First-principles data

Q: What does r2SCAN meta-GGA give for orthorhombic TaNb12Pt3 (Pmmm)?
A: The D(E_F) is 0.94 per eV per atom.

Task: estimate the r2SCAN + spin-orbit coupling result for orthorhombic La2CrN4 (Pnma).
Answer: hole-band spin splitting 0.00 meV, coefficient α of the SOC-induced valence-band spin splitting 0.00 eV Å, CB spin splitting 0.00 meV and spin-splitting coefficient α_CB 0.00 eV Å

Q: What does r2SCAN meta-GGA give for tetragonal SrAu2F8 (I422) (remark: signs depend on the cell's orientation)?
A: The r41 (ionic) is -0.62 pm/V.

In the lab, unstrained NbN (phase not stated) shows a resistivity of 78 μΩ cm.
Task: estimate the r2SCAN meta-GGA result for δ′-NbN (P63/mmc) (+1.6% uniaxial strain along [0001]).
Answer: ρ(300 K) 21 μΩ cm

Task: estimate the r2SCAN+rVV10 shifted to the HSE06 gap result for monoclinic Mg(H2PO4)2·2H2O (P21/c).
Answer: n(0) 1.54, electronic contribution to the dielectric constant 2.36, refractive index n (λ = 589 nm) 1.54, long-wavelength birefringence 0.042, birefringence value (Δn) at λ = 589 nm 0.042 and Abbe's number 94

Task: estimate the r2SCAN+rVV10 result for monoclinic C5HN9O4 (P21/c).
Answer: number of 2p electrons per carbon atom in filled states 2.2, band center ε_2p − E_VBM of occupied C states -5.24 eV, number of 1s electrons per hydrogen atom in filled states 0.4, band center ε_1s − E_VBM of occupied H states -7.51 eV, number of 2p electrons per oxygen atom in filled states 4.3 and band center ε_2p − E_VBM of occupied O states -3.48 eV

Q: What does r2SCAN + spin-orbit coupling give for rhombohedral Hf3Fe2Co7 (R-3m)?
A: The magnetocrystalline anisotropy constant is 0.55 MJ/m³, the MAE is 0.061 meV per magnetic atom, the magnetocrystalline anisotropy field μ₀H_A is 1.4 T, the κ (magnetic hardness) is 0.86, the BH_max limit is 184 kJ/m³ and the spin magnetisation is 0.96 T.

Q: What does r2SCAN0 give for BeAl2O4 (Pnma)?
A: The elastic stiffness constant C33 is 563 GPa, the elastic stiffness constant C44 is 158 GPa and the elastic stiffness constant C66 is 158 GPa.

Task: estimate the PET-OMat-S (machine-learned potential) result for Co6InSb (P4/mmm).
Answer: elastic stiffness constant C44 75.24 GPa, Voigt-Reuss-Hill Poisson ratio ν_VRH 0.360, polycrystalline longitudinal sound velocity 4.685 km/s, transverse wave speed c_T in a polycrystalline solid 2.192 km/s and Θ_D (elastic) 312.4 K

Q: What does r2SCAN+rVV10 give for triclinic C8H20S2Si2 (P-1)?
A: The electron effective mass for density of states calculations is 7.2 m₀, the effective conduction band density of states (300 K) is 4.8e+20 cm⁻³, the energy difference between the first and second conduction bands is 0.01 eV, the hole effective mass is 7.3 m₀, the density-of-states mass m_d* for holes is 6.1 m₀ and the 300 K effective density of valence-band states N_V is 3.8e+20 cm⁻³.

Task: estimate the r2SCAN meta-GGA result for trigonal YCu2InO4 (P-3m1).
Answer: averaged Y self-IFC 254 N/m, averaged Cu self-IFC 178 N/m, averaged In self-IFC 219 N/m and averaged O self-IFC 204 N/m

Q: What does r2SCAN+rVV10 give for triclinic C7H10N2O2 (P-1)?
A: The number of 2p electrons per carbon atom in filled states is 2.6, the band center ε_2p − E_VBM of occupied C states is -4.24 eV, the number of 1s electrons per hydrogen atom in filled states is 0.7, the band center ε_1s − E_VBM of occupied H states is -4.70 eV, the number of 2p electrons per oxygen atom in filled states is 4.7 and the band center ε_2p − E_VBM of occupied O states is -2.87 eV.

Q: What does r2SCAN meta-GGA give for the (110) face of tetragonal HfTaC2 (P4/mmm) (HfTaC2 termination above HfTaC2)?
A: The work function Φ is 3.4 eV.

Q: What does HSE06 hybrid DFT give for SrMgSn2Cl8 (P2/m)?
A: The theoretical smallest direct band-gap energy E_g,dir is 3.81 eV, the theoretical band-gap energy (incl. SOC) is 3.73 eV and the theoretical smallest direct gap including spin–orbit coupling (SOC) is 3.73 eV.

Task: estimate the r2SCAN meta-GGA result for cubic Nb6BiSb (Pm-3).
Answer: L* value 81, color coordinate a* -3, b* value 2 and C* 3

Task: estimate the r2SCAN + spin-orbit coupling result for Mg2MnAl3S8 (R-3m).
Answer: magnetocrystalline anisotropy constant -0.0087 MJ/m³, MAE -0.014 meV per magnetic atom and spin magnetisation 0.18 T

Q: What does HSE06 + spin-orbit coupling give for trigonal W2MoS6 (P3m1)?
A: The undoped electrical conductivity over relaxation time along the a axis at 900 K is 0.0019 ×10¹⁸ per Ω m s.

Task: estimate the r2SCAN+rVV10 result for calcium cyanamide (01-12) [R-3m] deposited on antimony trisulfide (100) [Pnma].
Answer: work of separation W_sep 0.324 J/m^2, minimum interfacial distance 2.91 Å and dipole-induced potential shift at the interface -0.673 eV

Task: estimate the HSE06 hybrid DFT result for rhombohedral VFeF6 (R-3) ((0001)-plane biaxial strain: -1%).
Answer: volume 13 Å3/atom

Q: What does DD-PBE0 give for MgIn2TiO6 (R3)?
A: The theoretical minimum direct energy gap is 4.892 eV.

Q: What does r2SCAN with HSE06 band edges give for NiSi on AlAs(110) (remark: this method failed a lab check: a barrier's change between two contacts on one III–V crystal; this method failed a lab check: a barrier's change between two nitrides or other such compounds on Si or Ge)?
A: The electron injection barrier is 0.81 eV and the hole injection barrier is 1.18 eV.

Task: estimate the r2SCAN meta-GGA result for orthorhombic BaRu2Xe5F22 (Fmmm).
Answer: ρ 4.12 g/cc

Task: estimate the r2SCAN+rVV10 result for trigonal Cs3Na2NpCl9 (P-3m1).
Answer: 300 K effective density of valence-band states N_V 6.6e+20 cm⁻³, splitting between the top valence band and the next same-spin band 0.00 eV and ΔE to VB top of opposite spin 0.00 eV

Task: estimate the DFT (PBEsol) result for monoclinic Mg2Pb2P3As (C2) (in the Mg2Sn2P3As lattice).
Answer: Θ_D (elastic) 221.2 K

Task: estimate the DFT (PBEsol) result for cubic MgZrPdAl (F-43m).
Answer: formation energy -0.5 eV per atom

Q: What does rev-vdW-DF2 give for monoclinic HfZrI4Cl2 (C2) ((001)-plane biaxial strain: -2%)?
A: The spectral reflectance at 589 nm is 15.60 %, the refractive index n (λ = 589 nm) is 2.303, the 589 nm extinction coefficient is 0.073, the refractive index n (λ = 193 nm) is 2.241 and the 193 nm extinction coefficient is 1.265.

Task: estimate the r2SCAN with HSE06's shift result for melt-quenched amorphous SnO2-In2O3-Al2O3-Ga2O3 (23.1 mol% In2O3, 20.1 mol% Al2O3 and 6 mol% Ga2O3, balance SnO2) (remark: a learned potential made the glass).
Answer: n(633 nm) 1.968

Task: estimate the DFT (PBEsol) result for a 2D sheet of NpSO5 (+1.2% in-plane biaxial strain) (remark: doubtful).
Answer: work function Φ 6.4 eV

Q: What does HSE06 hybrid DFT give for BeCdSi2As4 (I-4) (-1.5% uniaxial strain along [001])?
A: The average transverse strain is 0.488 %.

Q: What does DFT (PBEsol) give for Hf2PdAu (Fm-3m)?
A: The lowest zone-centre optic mode frequency (negative when imaginary) is 49.99 1/cm.

Task: estimate the PET-OMAD-S (machine-learned potential) result for orthorhombic TaNb3Mo4 (Pmm2).
Answer: lowest zone-centre optic mode frequency (negative when imaginary) 106.1 1/cm

Q: What does r2SCAN meta-GGA give for SrCuCrS3 (P21/m) (at 300 K)?
A: The lattice thermal conductivity is 3.0 W/mK, the lattice thermal conductivity κ_l in the absence of isotopic disorder is 3.0 W/mK, the lattice thermal conductivity κ_L for 100 nm grains is 2.0 W/mK, the lattice thermal diffusivity α_L is 1.5 mm²/s, the isochoric heat capacity per unit volume is 1.98 MJ/(m³ K) and the specific-heat-weighted anharmonic phonon linewidth in percent of frequency is 2.5.